Calculated properties

r2SCAN gives CaAuAl4 (Cmcm, no. 63) an imaginary part of the interband dielectric function at 0.5 eV of 59, an imaginary part of the interband dielectric function at 0.75 eV of 52, an imaginary part of the interband dielectric function at 1 eV of 34, an imaginary part of the interband dielectric function at 1.25 eV of 30, an imaginary part of the interband dielectric function at 1.5 eV of 27 and an imaginary part of the interband dielectric function at 2 eV of 29.
r²SCAN+rVV10 predicts that zircon-type HfSiO4(101) on top of orthorhombic Ag2O3(010) has a work of separation per unit area of 1.75 J/m², a minimum interfacial distance of 2.08 Å and an interface dipole Δ of -0.20 eV.
r²SCAN+rVV10 predicts that La4Te7 (P-42m, no. 111) has a bulk modulus B of 54 GPa.
r²SCAN+D3(BJ) predicts that Br substituting for I (site 2 of 2) in a sheet of Bi2SSeI2 (1 in 12) (remark: doubtful: it includes the strain energy of another functional's geometry) has a ΔE_sub of -0.32 eV.
r2SCAN gives UFeRh2 (P4/mmm, no. 123) a rigidity modulus of 64 GPa and a Young's modulus of 171 GPa.
r2SCAN predicts that LiMgAlF6 (P321, no. 150) has a maximum thickness-shear electromechanical coupling coefficient k² of 0.2 %, a maximum e31,f of a clamped film of 0.14 C/m2 and a maximum energy harvesting figure of merit of 0.39 GPa.
r2SCAN predicts that LiMgAsO4 (Cmcm, no. 63) has an atomic volume of 10.5 Å³ per atom.
r2SCAN gives filled skutterudite CeRu4P12 a rigidity modulus of 119 GPa, a Young's modulus of 292 GPa, a negative ratio of transverse to axial strain of 0.22, a crystal density of 5.80 g/cm^3, a B of 174 GPa and a Ranganathan–Ostoja-Starzewski anisotropy index of 0.00.
r2SCAN gives Rh2Pt2Cu (C2/m) an EFG tensor eigenvalue Vzz for Rh of 2.48 ×10²¹ V/m², an electric field gradient asymmetry η at the rhodium nucleus of 0.87, an EFG tensor eigenvalue Vzz for Cu of 0.68 ×10²¹ V/m², an electric field gradient asymmetry η at the copper nucleus of 0.03, a Cu NQCC (absolute value) of 3.64 MHz and a highest Cu NQR frequency of 1.82 MHz.
PBEsol gives Cd3Mg2S4Se (R3m, no. 160) a calculated band gap Eg of 1.07 eV.
r²SCAN with HSE06 band edges predicts that a Cd-on-Ag substitution (CdAg) in KAgO (I4/mmm, no. 139) has a zero-phonon line (ZPL) for hole capture at q = 0 of 2.00 eV, a Franck–Condon shift for hole capture at charge 0 of 0.54 eV, an avg. phonon energy (h⁺ capture at q = 0) of 38 meV, a lower bound on the HR factor for hole capture at charge 0 of 14.0, a crossing-point barrier for nonradiative multiphonon hole capture by the center in charge state 0 of 1.00 eV and a free-to-bound emission peak (radiative hole capture, initial q = 0) of 1.46 eV.
PBEsol+DMFT predicts that Ru6Al (R-3) has a largest paramagnetic-state d-shell local moment at long times of 0.197 μ_B, a largest instantaneous d-shell magnetic moment of 1.594 μ_B and a quasiparticle mass enhancement of 1.286.
r²SCAN+rVV10 gives Ba4Cr2US9 (P321, no. 150) an energy above hull (E_hull) of 0.0 meV per atom, a crystal binding energy relative to isolated atoms of 5.11 eV/atom, a crystal density of 4.97 g/cm^3 and an energy of formation including the spin-orbit interaction of -1.983 eV/atom.
Stillinger-Weber (force field) gives Zn5SeTe4 (I-4m2, no. 119) a G_VRH of 23.71 GPa, a Young's modulus E in the Hill approximation of 62.76 GPa, an elastic constant C11 of 92.94 GPa, an elastic constant C12 of 39.13 GPa, an elastic constant C13 of 46.70 GPa and an elastic constant C33 of 83.15 GPa.
TM predicts that a slab model of the (100) surface of YbRu2Si2 (t ≈ 8 Å, outermost Ru atoms replaced with Au) has a mean density of states in a window of roughly ±0.2 eV centred on EF of 0.533 states/eV per atom.
r2SCAN gives pyrite-type SiN2 a VBM shift per unit temperature at 300 K excluding lattice expansion of 0.08 meV/K, a zero-point shift ΔE_VBM without lattice expansion of 186 meV and a valence band edge shift at 300 K (fixed lattice) of 194 meV.
r2SCAN predicts that Ru substituting for Co (11-fold site) in Co3Ga4 (R-3m) (1 in 12) has a mean density of states in a window of roughly ±0.4 eV centred on EF of 0.670 states/eV per atom.
r2SCAN predicts that Al4GeO8 (P4_2/nnm, no. 134) has a lattice thermal conductivity along the most conductive direction at 300 K (BTE, r2SCAN) of 32.80 W/(m·K).
B3PW91 predicts that AgHg2BSe3S (Pmn2_1, no. 31) (remark: doubtful: it includes the strain energy of another functional's geometry) has a formation energy referenced to the Pmn21 phases of AgHg2BS4 and AgHg2BSe4 of -5.912 meV per atom.
r2SCAN predicts that Rb2NaCaF6 (Fm-3m, no. 225) (under 9 GPa) has a softest optical mode frequency at q = 0 (negative if unstable) of -45.13 cm-1.
HSE06+BSE predicts that CaF2 (P-62m, no. 189) has a binding energy of the lowest zero-momentum exciton of 1.399 eV, a lowest bright exciton energy of 7.974 eV and a refractive index n at 589 nm with electron-hole interaction of 1.618. Experiment gives CaF2 (Fm-3m) an exciton binding energy of 1 eV (single crystal, from exciton peak to conduction band bottom, spectra accuracy about 0.6 eV, X-ray emission/quantum yield spectra) and a refractive index of 1.434 (average index).
r²SCAN with HSE06 band edges predicts that an O vacancy defect (VO) in Ag3BiCd2O6 (C2/m, no. 12) (chemical potentials from equilibrium with the compound's decomposition products, position 8j, (x, y, z) = (0.09, 0.35, 0.33)) (remark: further charges may be stable) has a formation energy with the Fermi level at midgap of 1.04 eV.
PBEsol gives a RaCd2P2(11-20) slab (P-3m1, no. 164) (6.6 Å slab) a surface IP of 3.74 eV.
r2SCAN predicts that InGa4Al2As7 (R3m) has an enthalpy of formation of -0.48 eV/atom.